{"formula": "tetragonal Fe4LuC4", "sg": "P42/n, No. 86", "xc": "PBE", "cell volume (Z = 2) [Å³]": 171.0}
{"formula": "YPdAl", "sg": "Pnma", "xc": "PET-OMat-S (machine-learned potential)", "cell volume [Å³]": 240.6, "number of formula units Z": 4}
{"formula": "orthorhombic SnSc4SiO4", "sg": "Cmmm, No. 65", "xc": "MACE-MPA-0 (machine-learned potential)", "cell volume [Å³]": 332.8, "number of atoms in the cell": 20}
{"formula": "hexagonal Ga3Hg2Ba", "sg": "P6/mmm, No. 191", "xc": "PBEsol", "cell volume [Å³]": 140.4, "number of formula units Z": 1}